| Compound | Symmetry | Theory | Result |
|---|---|---|---|
| MgNiF5 | C2/c, monoclinic | r2SCAN+U | energy above the convex hull 43 meV/atom; ρ 3.67 g/cc |
| Sr6BiAs2I3 | C2/m, monoclinic | r2SCAN+rVV10 | energy above the convex hull 11 meV/atom; E_coh per atom 3.68 eV atom⁻¹; ρ 4.73 g/cc; SOC-corrected formation energy -1.611 eV atom⁻¹ |
| YBiO2F2 | P-4m2 | r²SCAN | energy above the convex hull 100 meV/atom; E_coh per atom 5.30 eV atom⁻¹; ρ 7.25 g/cc; SOC-corrected formation energy -2.902 eV atom⁻¹ |
| NaPuSn2Te4 | P2/m | r2SCAN+rVV10 | energy above the convex hull 54 meV/atom; E_coh per atom 3.49 eV atom⁻¹; ρ 6.54 g/cc |
| Li2AgBr2Cl | Cmc21 | r2SCAN+rVV10 | energy above the convex hull 61 meV/atom; E_coh per atom 3.15 eV atom⁻¹; ρ 3.57 g/cc |
| C2H8AuBrN4S2 | C2/c, monoclinic | r2SCAN+rVV10 | energy above the convex hull 49 meV/atom; E_coh per atom 3.88 eV atom⁻¹; ρ 3.21 g/cc; SOC-corrected formation energy -0.285 eV atom⁻¹ |
| Ag3HS2 | R-3m, rhombohedral | r²SCAN | energy above the convex hull 31 meV/atom; E_coh per atom 2.91 eV atom⁻¹; ρ 5.23 g/cc |
| Y3IrO7 | Cmcm, orthorhombic | r²SCAN | energy above the convex hull 0.0 meV/atom; E_coh per atom 6.52 eV atom⁻¹; ρ 6.66 g/cc; SOC-corrected formation energy -2.958 eV atom⁻¹ |
| C16H13ClN2S | P-1, triclinic | r2SCAN+rVV10 | energy above the convex hull 253 meV/atom; E_coh per atom 5.07 eV atom⁻¹; ρ 1.50 g/cc |
| MgCdIn4S8 | R3m | r²SCAN | energy above the convex hull 10 meV/atom; E_coh per atom 3.49 eV atom⁻¹; ρ 4.44 g/cc |
| Fr2AgScCl6 | Fm-3m | r2SCAN+rVV10 | energy above the convex hull 0.0 meV/atom; ρ 4.74 g/cc; SOC-corrected formation energy -2.148 eV atom⁻¹ |
| BaAl2Sb2O7 | R32, rhombohedral | r²SCAN | energy above the convex hull 2 meV/atom; E_coh per atom 5.40 eV atom⁻¹; ρ 4.39 g/cc; SOC-corrected formation energy -2.542 eV atom⁻¹ |